{"compound": "zincblende cadmium(II) selenide", "space_group": "F-43m, no. 216", "system": "uniaxially strained by -3% along [110]", "method": "optB86b-vdW", "remark": "without LO-TO splitting", "highest optical phonon frequency at Γ [1/cm]": 169, "measured": "unstrained CdSe (zincblende, F-43m): zone-centre TO phonon 169 cm⁻¹ (300 K)"}
{"compound": "Sn4Fe2La3", "space_group": "C2/m, no. 12", "method": "r²SCAN", "density of states at the Fermi level with spin-orbit coupling [per eV per atom]": 0.53}